DFT results

With r2SCAN with HSE06 band edges, we obtain for a fluorine atom occupying an oxygen lattice site (FO) in trigonal BiGaTeO6 (P312) (in the growth that favours it most) a midgap formation energy of 0.87 eV. Calculations on a nitrogen atom occupying an oxygen lattice site (NO) in tetragonal Sr2CuGaO3S (P4/nmm) (site 4f at 0.75 0.25 0.29, in the growth that favours it most) with r2SCAN with HSE06 band edges (remark: further charges may be stable) yield a midgap formation energy of 2.98 eV.